DFT results

Within r2SCAN+U, Ba4CaCu2Cr4F28 [C2, No. 5] is found to have a n(Ba 5p) per atom summed over filled states of 6.0, a centre of gravity of the occupied Ba 5p states with respect to the top of the valence band of -10.45 eV, a n(Cu 3d) per atom summed over filled states of 9.1, a centre of gravity of the occupied Cu 3d states with respect to the top of the valence band of -3.21 eV, a n(Cr 3d) per atom summed over filled states of 3.8 and a centre of gravity of the occupied Cr 3d states with respect to the top of the valence band of -3.09 eV.
KCe2Cl6 [C2/c] was studied in r2SCAN+U, where its n(K 3p) per atom summed over filled states equals 5.8, its centre of gravity of the occupied K 3p states with respect to the top of the valence band equals -15.91 eV, its n(Ce 5d) per atom summed over filled states equals 1.2, its centre of gravity of the occupied Ce 5d states with respect to the top of the valence band equals -5.80 eV, its n(Ce 4f) per atom summed over filled states equals 1.4 and its centre of gravity of the occupied Ce 4f states with respect to the top of the valence band equals -0.83 eV.
Pr3AsS5Cl2 [Cc, No. 9] was studied in DFT-r2SCAN, where its n(Cl 3p) per atom summed over filled states equals 5.5 and its centre of gravity of the occupied Cl 3p states with respect to the top of the valence band equals -2.72 eV.
Ca2Au15Bi2 [R-3m, No. 166] was studied in DFT-r2SCAN, where its n(Au 5d) per atom summed over filled states equals 9.8, its occupied Au 5d band center relative to the Fermi level equals -4.43 eV, its n(Bi 6s) per atom summed over filled states equals 1.9, its occupied Bi 6s band center relative to the Fermi level equals -11.18 eV, its n(Bi 6p) per atom summed over filled states equals 3.4 and its occupied Bi 6p band center relative to the Fermi level equals -3.37 eV.